Simulation summary

Tl2AgIn3F12 [R-3m, rhombohedral] | r2SCAN | energy above hull 38 meV/atom | cohesive energy 3.80 eV/atom | density 5.80 g/cm³ | formation energy with spin-orbit coupling -2.402 eV/atom
η-AuSn4 [Ccce, orthorhombic], +1.6% biaxial strain in (001), no Poisson relaxation | r2SCAN+D3(BJ) | calculated band gap 0.0 eV
beta1-Ni3Si | PBE0 | net magnetic moment 0.0 μB/atom
C28H14F10N4 [P-1] | HSE06 | calculated least direct gap 3.04 eV | calculated band gap with spin-orbit coupling 3.02 eV
Magnéli phase Ti9O17 | r2SCAN+U | mean Bader charge (Ti) 2.33 e | mean Bader charge (O) -1.24 e
NaFe3Cl12 [R3c, rhombohedral] | r2SCAN+U+rVV10 | volume 29 Å³/atom
ordered Si0.5Ge0.5, interstitial hydrogen (H_i) diffusion, ordered zinc-blende, singly negative | HSE06 | migration barrier (in all three dimensions) 0.89 eV
P21/m HfSe3(001) on P6222 CrSi2(10-10) | r2SCAN+rVV10 | shortest distance across 2.37 Å